LDA gives the neutral V_S defect (3-fold site) in Tl₂Cu₂ZrS₄ (space group C2/m) (27-atom cell, from the pure elements) (remark: doubtful: it includes the strain energy of another functional's geometry) a defect formation energy of 3.37 eV. r2SCAN predicts that the neutral V_Ti defect in delta′-dititanium nitride (Ti-rich) has a defect formation energy of 3.76 eV. r2SCAN gives the neutral V_La defect in LaIr₂Si₂ (space group P4/nmm) (La-rich) a defect formation energy of 4.57 eV. rev-vdW-DF2 predicts that a neutral Au-on-Ge antisite (site 2 of 3) in Ca2Ir3AuGe4 (space group P-4m2) (30-atom cell, from the pure elements) (remark: doubtful: it includes the strain energy of another functional's geometry) has a defect formation energy of 1.16 eV. r²SCAN+SOC predicts that the neutral Nᵢ defect in ordered Ba₀.₂₅Ca₀.₇₅Pd₂ (space group P3m1) (36-atom cell, from the pure elements) has a defect formation energy of 0.56 eV. r2SCAN predicts that the neutral Snᵢ defect in CaSnN₂ (space group I4̄2d) (32-atom cell, from the pure elements) has a defect formation energy of 5.62 eV. PBEsol predicts that a neutral Pd vacancy (next to 4 Cr and 8 Pd) in MgCrPd6 (space group P4/mmm) (32-atom cell, from the pure elements) has a defect formation energy of 1.57 eV. HSE06 gives the neutral V_Al defect (site 3 of 3) in Zr₂NiAl₈ (space group P4/mmm) (44-atom cell, from the pure elements) (remark: doubtful: it includes the strain energy of another functional's geometry) a defect formation energy of 1.37 eV. HSE06 predicts that the neutral V_Se defect in Rb₂CoSe₂ (space group Ibam) (30-atom cell, from the pure elements) (remark: not the ground state; doubtful: it includes the strain energy of another functional's geometry) has a defect formation energy of 3.62 eV. PBEsol predicts that a neutral Ga vacancy in NbZn2Ga (space group P4/mmm) (32-atom cell, from the pure elements) (remark: doubtful) has a defect formation energy of 2.11 eV. PBEsol predicts that the neutral Se_Pb defect (next to 4 S and 2 Se) in ordered PbS₀.₂₅Se₀.₇₅ (space group P4/mmm) (32-atom cell, from the pure elements) (remark: doubtful) has a defect formation energy of 2.65 eV. optB88-vdW gives the neutral V_Hf defect in HfRuRhIn (space group F4̄3m) (32-atom cell, from the pure elements) (remark: doubtful: it includes the strain energy of another functional's geometry) a defect formation energy of 4.67 eV. HSE06 gives the neutral V_W defect (site 1 of 2) in W₃Cr₂N₅ (space group P6̄m2) (40-atom cell, from the pure elements) (remark: doubtful: it includes the strain energy of another functional's geometry) a defect formation energy of -1.49 eV. r²SCAN+rVV10 gives the neutral V_Ag defect in AgIn₃P₂Se₂ (space group P4̄m2) (Ag-rich) a defect formation energy of 0.55 eV. HSE06 predicts that the neutral Znᵢ defect in ordered Hg₀.₇₅Zn₀.₂₅S (space group P4̄3m) (32-atom cell, from the pure elements) (remark: doubtful: it includes the strain energy of another functional's geometry) has a defect formation energy of 1.19 eV. PBEsol gives the neutral Sb_V defect in VSbO₅ (space group C2/c) (28-atom cell, from the pure elements) a defect formation energy of 4.73 eV. PET-OMat-S (machine-learned potential) predicts that the neutral C_N defect in Hf₃TiC₂N₂ (space group P4/mmm) (32-atom cell, from the pure elements) has a defect formation energy of 1.62 eV. r2SCAN predicts that a neutral O vacancy in Zr5Ti7O24 (space group Pc) (site 2a at 0.23 0.17 0.35, O-rich) has a defect formation energy of 5.57 eV. r2SCAN gives the neutral V_Se defect in KTl₂TaSe₄ (space group I4̄2m) (32-atom cell, from the pure elements) a defect formation energy of 4.14 eV. r2SCAN gives the neutral Pd_Zn defect (next to 1 Pd, 9 Zn and 2 Zr) in ZrPdZn₁₁ (space group P1̄) (26-atom cell, from the pure elements) a defect formation energy of -0.67 eV. r²SCAN+U predicts that the neutral V_F defect in Li₂FeF₅ (space group C2/c) (site 8f at 0.08 0.32 0.45, F-rich) has a defect formation energy of 3.83 eV. LDA gives the neutral Seᵢ defect in ordered Hf₀.₂Zr₀.₈Se₂ (space group C2/m) (30-atom cell, from the pure elements) (remark: doubtful: it includes the strain energy of another functional's geometry) a defect formation energy of 1.09 eV. BEEF-vdW predicts that the neutral Rh_Zn defect in Ca₂Rh₃Zn (space group R3̄m) (24-atom cell, from the pure elements) (remark: doubtful: it includes the strain energy of another functional's geometry) has a defect formation energy of 0.12 eV. r2SCAN predicts that the neutral Oᵢ defect in LiCa₂TcH₆ (space group Fm3̄m) (40-atom cell, from the pure elements) has a defect formation energy of -3.37 eV.